DFT results

| formula | symmetry | method | result |
|---|---|---|---|
| Nb4CrSi3 | No. 140 | r2SCAN | cell volume (Z = 4) 489.9 Å³ |
| LiAc3MnO6 | R-3c | r2SCAN0 | conventional cell volume (hexagonal axes) 937.9 Å³; number of formula units Z 6; volume per atom 14.21 Å³ |
| BaAlGeF | No. 129 | PBEsol | cell volume V (8 atoms) 172.6 Å³ |
| Cd2Zn2S3Se | No. 160 | PET-OMAD-S (machine-learned potential) | cell volume V (hexagonal axes) 545.3 Å³; number of atoms in the cell 24; volume per atom 22.72 Å³ |